DFT results

Compound & Symmetry & Method & Remark & Result \\
\hline
CNH$_{6}$F & R3m & r²SCAN+D3(BJ)+SOC & - & unit cell volume (hexagonal axes) 220.1 Å³; number of formula units Z 3 \\
ZrCuSiAs & P4/nmm & r²SCAN+rVV10 & - & conventional cell volume (8 atoms) 128.2 Å³ \\
TiP2S6 & Fdd2 & r²SCAN+rVV10 & - & volume of the conventional unit cell (Z = 8) 1788 Å³; volume per atom 24.83 Å³ \\
ordered PtS$_{0.5}$SeTe$_{0.5}$ & P3m1 & LDA & doubtful: it relaxed to a cell whose proportions differ from the given one's by over 8% & volume of the unit cell (6 atoms) 118.1 Å³; volume per atom 19.68 Å³ \\
rhombohedral BiAlO3 & R3c & PBEsol & - & volume of the conventional unit cell (hexagonal axes, 30 atoms) 330.0 Å³; volume per atom 11.00 Å³ \\
D023 HfAl3 & I4/mmm & PET-OMat-S (machine-learned potential) & - & cell volume V 274.5 Å³; number of formula units Z 4 \\
Sc$_{2}$O$_{2}$Te & C2/c & r2SCAN & - & volume of the conventional unit cell 340.2 Å³; number of atoms in the cell 20 \\
Pd$_{4}$Mg$_{3}$In$_{5}$ & P-43m & LDA & - & unit cell volume (12 atoms) 243.7 Å³ \\